Computed values

According to r²SCAN, Zr3Hf2N4 (space group P-3m1) has a mean Bader charge (Hf) of 2.13 e and a mean Bader charge (N) of -1.97 e. According to r²SCAN, Mn3AsN (space group I4/mcm) has a mean Bader charge (Mn) of 1.01 e, a mean Bader charge (As) of -1.31 e and a mean Bader charge (N) of -1.73 e. According to r²SCAN, Zn11RhSr (space group C2/m) has a mean Bader charge (Sr) of 1.32 e, a mean Bader charge (Rh) of -0.88 e and a mean Bader charge (Zn) of -0.04 e. According to r2SCAN+rVV10, C4H18B2P2 (space group P2_1/c) has a mean Bader charge (C) of -0.71 e, a mean Bader charge (H) of -0.15 e, a mean Bader charge (B) of 1.72 e and a mean Bader charge (P) of 1.08 e.